HgAg$_2$SiTe$_4$ [No. 121] by PET-OMAD-S (machine-learned potential) -> unit cell volume (Z = 2) 492.9 Å³
GaInSe$_2$Te$_2$ [No. 1] by PET-MAD-S 1.6+D3(BJ) (machine-learned potential) -> unit cell volume 346.1 Å³, number of atoms in the cell 12
orthorhombic AgCuAs2Te2 [#31] by PBE+D3(BJ) -> cell volume 321.0 Å³, number of atoms in the cell 12
Sn$_2$Pb$_3$Se$_5$ [No. 71] by r²SCAN -> volume of the unit cell (Z = 2) 572.5 Å³